cubic Cr2 O4 V1 (Fd3̄m, cubic) by TPSS (remark: another spin order may be lower) => total magnetic moment 8.74 μB/formula unit
orthorhombic Ba1 O4 Pu1 (Pbcm, orthorhombic) by r2SCAN => magnetic moment 2.00 μB/formula unit
Ga2AsSeCl (Pmn21) by rev-vdW-DF2 => net magnetic moment 0.00 μB/formula unit
orthorhombic Ag1 Al4 Co1 Pt2 (Pmmm, orthorhombic) by HSE06 (remark: doubtful: it relaxed to a cell whose proportions differ from the given one's by over 8%; another spin order may be lower) => total magnetic moment 1.63 μB/formula unit
V4CrGa (C2/m) by r2SCAN => net moment 0.00 μB/formula unit
cubic Co1 Mn4 Ni3 (Im3̄m, cubic) by PBEsol => net moment per formula unit 17.72 μB
tetragonal Cs2 F6 Mn1 Zn1 (P4/mmm, tetragonal) by r2SCAN+U => total spin moment 0.00 μB/formula unit
monoclinic Li3 O4 Os1 (P2/c, monoclinic) by r2SCAN => magnetic moment 0.00 μB/formula unit